Calculated properties

crystal; symmetry; method; remark; magnetic moment per formula unit [μB]
KCa2Ta3O10; No. 4; r2SCAN; -; 0.00
6H-Ba3SrTa2O9; -; PBE0; -; 0.00
Cd2In3Sn3O12; No. 146; PBEsol; -; 0.00
Re3Ni4; No. 139; r2SCAN; -; 0.00
Hf6AlP2; No. 140; r2SCAN+rVV10; -; 0.00
Zn2VN3; Cmc21; r2SCAN; -; 0.00
praseodymium orthoaluminate; No. 167; r2SCAN; 4f moments left out; 0.00
NaSnMoF6; No. 163; r2SCAN+U; -; 3.00
AcRhSi3; No. 107; r2SCAN; -; 0.00
Hf2W2SiH5; No. 129; r2SCAN; -; 0.00
RbAu3Se2; No. 164; HSE06; -; 0.00
FeCoPtNi; No. 25; PBE; another spin order may be lower; 5.47
Ni3In2S2; R-3m; r2SCAN; -; 0.00
ScHf3; Pm-3m; r2SCAN; -; 0.00
YMg2Rh5Bi2; No. 166; r2SCAN; -; 0.00
RhCo6Pd; No. 187; LDA; -; 11.09